Simulation summary

[r²SCAN] NbS4Tl3 (I-43m): formation energy = -0.80 eV/atom